{"formula": "CuAl8", "sg": "I4/mmm, No. 139", "case": "-1% biaxial strain in the (001) plane", "xc": "WC", "density of states within about 0.2 eV of the Fermi level [states/eV per atom]": 0.321}
{"formula": "C2H8N8O6", "sg": "P-1", "xc": "r2SCAN+rVV10", "formation energy [eV/atom]": -0.20}
{"formula": "rhombohedral CaUO4", "xc": "r2SCAN", "bulk modulus [GPa]": 154}
{"formula": "WGe2", "sg": "Pnma, No. 62", "xc": "r2SCAN", "electron phonon coupling lambda": 0.08, "three lowest branches share of lambda [%]": 11, "superconducting temperature [K]": 0.00, "superconducting temperature anisotropic [K]": 0.00, "Sommerfeld coefficient with phonon enhancement [mJ/(K² mol of formula units)]": 0.87, "states of both spins at Fermi level [per eV per atom]": 0.11}
{"formula": "Pt3Ga2Bi", "sg": "Cmcm, No. 63", "xc": "r2SCAN", "plasma frequency [eV]": 5.13, "rms Fermi velocity [×10⁵ m/s]": 7.16, "resistivity times mean free path [×10⁻¹⁶ Ω m²]": 14.3, "lowest plasma frequency [eV]": 4.63, "highest plasma frequency [eV]": 5.48, "resistivity times mean free path along best axis [×10⁻¹⁶ Ω m²]": 12.4}
{"formula": "LaPt2Ga2", "sg": "I4/mmm", "xc": "r2SCAN", "reflectance (450 nm) [%]": 42, "reflectance (550 nm) [%]": 51, "reflectance (633 nm) [%]": 56, "reflectance (650 nm) [%]": 58}
{"formula": "ordered YAs0.8P0.2", "sg": "I4/m, No. 87", "xc": "r2SCAN", "resistivity times mean free path along worst axis [×10⁻¹⁶ Ω m²]": 103}
{"formula": "Ca3Fe2Sn7", "sg": "Cmmm, No. 65", "xc": "r2SCAN", "volume [Å³/atom]": 25.1}
{"formula": "SrZrxSn1−xO3 (x = 0.25)/LaScO3 heterojunction, coherently strained to (001)-oriented LaScO3", "xc": "a dielectric-dependent hybrid + spin-orbit coupling", "remark": "this method failed a lab check: barrier for electrons", "electron barrier from the first layer into the second [eV]": 1.396}
{"formula": "ordered Zr0.5Ti0.5Se2", "sg": "P2/m, No. 10", "case": "hole carriers", "xc": "HSE06 + spin-orbit coupling", "Seebeck coefficient at 900 K (doping 1e+18 per cm³) [μV/K]": 74, "Seebeck coefficient at 900 K (doping 1e+19 per cm³) [μV/K]": 120, "Seebeck coefficient at 900 K (doping 1e+20 per cm³) [μV/K]": 187, "Seebeck coefficient at 900 K (doping 1e+21 per cm³) [μV/K]": 77}
{"formula": "ZrSnS2Se2", "sg": "C2/m, No. 12", "case": "2D sheet, 2 layers", "xc": "rVV10", "cleavage energy [J/m2]": 0.37}
{"formula": "BaCu(TeO3)2", "sg": "C2/c", "xc": "r2SCAN+U", "largest spin moment within a sphere [μB]": 0.68, "best other order less best altermagnet [meV per magnetic atom]": -3.0}
{"formula": "ZrSiS(001) [P4/nmm] on a ScPdSb(110) [F-43m] substrate", "xc": "r2SCAN+rVV10", "shortest distance across [Å]": 2.49, "interface dipole [eV]": 0.68}
{"formula": "α-SeO2", "case": "(201) facet, terminated by O over Se", "xc": "r2SCAN+rVV10", "empty surface states below conduction bottom [eV]": 0.20, "tensile surface stress averaged over directions [N/m]": 0.5}
{"formula": "BaZrN2", "sg": "P4/nmm, No. 129", "case": "hole carriers", "xc": "HSE06 + spin-orbit coupling", "Seebeck coefficient at 300 K (doping 1e+18 per cm³) [μV/K]": 484, "Seebeck coefficient at 300 K (doping 1e+19 per cm³) [μV/K]": 291, "Seebeck coefficient at 300 K (doping 1e+20 per cm³) [μV/K]": 142, "Seebeck coefficient at 300 K (doping 1e+21 per cm³) [μV/K]": 88}
{"formula": "Ho5YN6", "sg": "C2/m, No. 12", "xc": "r2SCAN", "remark": "4f levels left out", "energy above hull [meV/atom]": 2, "density [g/cm³]": 9.63}
{"formula": "BiAlAsO6", "sg": "P-31c, No. 163", "xc": "r2SCAN + spin-orbit coupling", "remark": "The undoped crystal's own electrons and holes change the coefficient by 10 μV/K or more up to 10²¹ per cm³ at 300 K, up to 10²¹ at 600 K and up to 10²¹ at 900 K, and the second set's often at heavier doping and lower temperature too. Those values hang on the overlap, and on giving electrons and holes the same relaxation time. r2SCAN can close a real gap. HSE06 gives these bands no gap", "undoped Seebeck coefficient (300 K) [μV/K]": 3, "undoped Seebeck coefficient (600 K) [μV/K]": 6, "undoped Seebeck coefficient (900 K) [μV/K]": 12}
{"formula": "Bi5Al2O12", "sg": "C2/m, No. 12", "xc": "r2SCAN", "nearest neighbours (Al–O) [Å]": 1.90, "nearest neighbours (Bi–O) [Å]": 2.11}
{"formula": "RhAl5", "sg": "Pmma, No. 51", "xc": "r2SCAN", "colour CIELAB (L*)": 87, "colour CIELAB (a*)": -2, "colour CIELAB (b*)": -1, "colour CIELAB (C*)": 2}
{"formula": "NaLaTi2O6", "sg": "R3", "xc": "PBEsol", "lattice constant a [Å]": 5.452, "lattice constant c [Å]": 13.31, "density [g/cm³]": 5.139, "mean distance to the nearest neighbour [Å]": 2.008}
{"formula": "LaEu2Pt3Pb3", "sg": "Amm2", "xc": "r2SCAN", "electrons per atom (filled shells, Pb 6p)": 2.6, "band centre from the Fermi level (filled shells, Pb 6p) [eV]": -2.68}
{"formula": "BaNiGa", "sg": "C2/m, No. 12", "xc": "r2SCAN+rVV10", "states at the Fermi level [per eV per atom]": 0.45}
{"formula": "Th2CP", "sg": "R-3m, No. 166", "xc": "r2SCAN", "formation energy [eV/atom]": -1.08}
{"formula": "Cd2SnPbP3Sb", "sg": "P1, No. 1", "xc": "HSE06", "calculated band gap [eV]": 0.26}
{"formula": "alpha-MnMoO4", "sg": "C2/m", "case": "(010) surface, ending in 2 O (out of 6 O) over Mn, half a plane of Mo, 4 O (out of 6 O) and Mn2Mo2O4", "xc": "r2SCAN+U", "moment within spheres of topmost atoms (Mn) [μB]": 4.05}
{"formula": "Co2AlSi2(0001) [P-3m1] on a CdO(100) [Fm-3m] substrate", "xc": "r2SCAN+rVV10", "shortest distance across [Å]": 1.75, "interface dipole [eV]": 1.57}
{"formula": "MgHgCd2Se4", "sg": "P2221, No. 17", "case": "2 + 2 superlattice", "xc": "PBEsol", "formation energy [eV/atom]": -0.62}
{"formula": "Y3Ru", "sg": "Pnma, No. 62", "case": "99Ru Mössbauer spectrum", "xc": "r2SCAN", "isomer shift against Ru metal (Ru) [mm/s]": 0.25, "quadrupole coupling (Ru) [mm/s]": 0.47, "field gradient Vzz (Ru) [×10²¹ V/m²]": 6.02, "field gradient's asymmetry (Ru)": 0.21}
{"formula": "Sr2PdGe3", "sg": "Fmmm, No. 69", "xc": "r2SCAN", "states at the Fermi level per eV per atom of its element (Sr 4d)": 0.31, "states at the Fermi level per eV per atom of its element (Pd 4d)": 0.25, "states at the Fermi level per eV per atom of its element (Ge 4s)": 0.013, "states at the Fermi level per eV per atom of its element (Ge 4p)": 0.38}
{"formula": "SrGa6", "sg": "P4/mmm, No. 123", "xc": "r2SCAN", "unscreened plasma energy of free electrons [eV]": 5.19, "least unscreened plasma energy over polarisations [eV]": 3.03, "lowest plasmon [eV]": 13.24, "plasmonic quality −ε1/ε2 at 633 nm": 0.12, "sunlight absorbed by an opaque piece [%]": 37, "daylight through a 10 nm film [%]": 17}
{"formula": "Sr2CeO4", "sg": "Pbam, No. 55", "case": "hole carriers", "xc": "HSE06 + spin-orbit coupling", "Seebeck coefficient at 600 K (doping 1e+18 per cm³) [μV/K]": 766, "Seebeck coefficient at 600 K (doping 1e+19 per cm³) [μV/K]": 568, "Seebeck coefficient at 600 K (doping 1e+20 per cm³) [μV/K]": 371, "Seebeck coefficient at 600 K (doping 1e+21 per cm³) [μV/K]": 184}
{"formula": "SrAs3", "sg": "C2/m, No. 12", "xc": "r2SCAN+rVV10", "mean Bader charge (Sr) [e]": 1.43, "mean Bader charge (As) [e]": -0.48}